Computed values

[r2SCAN+rVV10] C14H6BiClN2O4 [P-1, #2]: E(VB) − E(VB−1) = 0.03 eV
[HSE] Sr2CoO2Cl2 [I4/mmm, #139]: total magnetic moment per atom = 0.43 μB/atom
[GGA-PBEsol] YMn2SiP [I4mm, #107]: K0 = 158 GPa
[r²SCAN] Li2Y2FeS5 [Cm, #8]: theoretical minimum vertical gap between the valence and conduction bands = 0.54 eV
[r²SCAN] Ba2Ag5GaAl4 [Amm2, #38]: plasma frequency = 2.76 eV, square root of the mean-square Fermi velocity = 4.33 ×10⁵ m/s, resistivity–mean free path product (ρλ) = 29.9 ×10⁻¹⁶ Ω m², plasma frequency along the direction where it is lowest = 2.73 eV, Drude plasma energy (maximum over directions) = 2.81 eV, resistivity × MFP along the best axis = 28.9 ×10⁻¹⁶ Ω m²
[r2SCAN+U] CrSO4·3H2O [Cc, #9]: mean local plus induced spin moment per Cr atom = 4 Bohr magnetons
[r²SCAN] La2MnIr4Ga3 [P-4m2]: La 5d contribution to N(EF) in states per eV per La atom = 0.42, La 4f contribution to N(EF) in states per eV per La atom = 0.046, Mn 3d contribution to N(EF) in states per eV per Mn atom = 0.20, Ir 5d contribution to N(EF) in states per eV per Ir atom = 0.27, Ga 4s contribution to N(EF) in states per eV per Ga atom = 0.051, Ga 4p contribution to N(EF) in states per eV per Ga atom = 0.28
[r²SCAN] La3Ni2PdSn3 [P-62m, #189]: per-atom electron population of the occupied La(5d) states = 2.3, band center ε_5d − EF of occupied La states = -2.38 eV, per-atom electron population of the occupied La(4f) states = 0.2, band center ε_4f − EF of occupied La states = -1.65 eV, per-atom electron population of the occupied Ni(3d) states = 8.9, band center ε_3d − EF of occupied Ni states = -1.79 eV
[MACE-MPA-0 (machine-learned potential)] PtSTe [C2/m, #12], neutral Pt-on-S antisite defect, 36-atom host supercell, chemical potentials taken from the elemental phases (remark: doubtful: it includes the strain energy of another functional's geometry): E_f = 0.66 eV
[r²SCAN] Ba3IrC4 [C2/m, #12]: worst-axis resistivity scaling figure of merit ρ0 × λ = 48.4 ×10⁻¹⁶ Ω m²
[r2SCAN shifted to the HSE06 gap] GdSc3(BO3)4 [R32, #155]: optical absorption edge at 1 μm⁻¹ (direct transitions only) = 7.00 eV, theoretical onset–gap separation (E_onset − E_gap) = 0.52 eV, optical absorption edge at 10 μm⁻¹ (direct transitions only) = 8.24 eV, direct-transition absorption coefficient α(589 nm) = 0.00 per μm, photovoltaic efficiency limit of a 0.5 μm film from direct optical transitions = 0.0 %
[r²SCAN] 1:2 ordered perovskite Ba3MgNb2O9: modulus of rigidity (G) = 87.7 GPa, Young's modulus E = 218 GPa, Poisson's ratio = 0.24, density = 6.18 g cm⁻³, inverse volume compressibility = 142 GPa, universal elastic anisotropy (AU) = 0.14 [experiment: density 6.211 g/cm³ (hexagonal perovskite, ceramic, X-ray density)]
[r²SCAN] La4Mg [I4/m]: 16 component of the elastic stiffness tensor in Voigt notation = -4.4 GPa
[r²SCAN] In6GaN7 [R3, #146], ε_[1-100] = +2.4%, uniaxial: E_strain = 4.217 meV atom⁻¹, uniaxial stress (+ tensile, − compressive) = 3.828 GPa
[HSE06+BSE] Rb2CaSe2O8 [R-3m, #166], -0.75% equibiaxial strain in (0001): binding energy of the first direct exciton = 1.762 eV, n at 589 nm including e–h interaction = 1.748
[r²SCAN] Ba2PdSn3 [Fmmm, #69]: unscreened plasma energy of the conduction electrons = 2.49 eV, minimum unscreened plasma energy over polarizations = 1.45 eV, energy of the lowest-lying plasmon = 10.44 eV, total solar absorptance of an opaque surface = 56 %, T_vis of a 10 nm film = 37 %, width of the hyperbolic region = 0.00 eV
[r2SCAN+rVV10] Ba8Bi5I [I-4, #82]: E_f = -1.34 eV atom⁻¹
[r²SCAN] KTlO [C2/m, #12]: Froehlich coupling parameter of the electron polaron = 1.33, polaron binding energy E_pol (electron) = 55 meV, polaronic electron mass = 0.53 m_0, hole Fröhlich coupling constant = 2.70, binding energy of the hole polaron = 113 meV, h⁺ polaron eff. mass = 2.9 m_0
[HSEsol] TaTi2SiC4 [P3m1, #156], ε_[0001] = -0.8%, uniaxial: average DOS within approximately ±0.2 eV of the Fermi level = 0.198 states/eV per atom, E_strain = 0.545 meV atom⁻¹, uniaxial stress (+ tensile, − compressive) = -1.770 GPa
[r²SCAN] GdAgGe(10-10) surface [P-62m, #189], outermost layer a half-occupied layer of GdAgGe, subsurface Ag: scalar surface stress ½ Tr f (positive if tensile) = 0.4 N/m
[r2SCAN+rVV10] Mg2ZnTe3 [Cc, #9]: B/G = 2.66, longitudinal sound velocity = 3.83 km/s, transverse wave speed cT = 1.92 km/s, mean sound velocity vm = 2.15 km/s, Debye temperature (ΘD) = 202 K, minimum lattice thermal conductivity κ_min = 0.43 W/mK
[r2SCAN+rVV10] monolayer MoS2 on In(101): energy per unit area to separate the interface into unrelaxed slabs = 0.454 J m-2, height of the monolayer above the substrate surface = 3.131 Å, contact work function = 3.922 eV, vacuum level shift on adding the 2D layer = 0.575 eV
[r2SCAN with HSE06 band edges] Cu2ZnSiS4 [Pc, #7], Zn-on-Si antisite defect, growth conditions giving the lowest defect formation energy (remark: further charges may be stable): formation energy at the VBM for charge state -2 = 3.72 eV
[r²SCAN] Ba2V2Se5 [Pbam, #55]: E_f = -1.55 eV atom⁻¹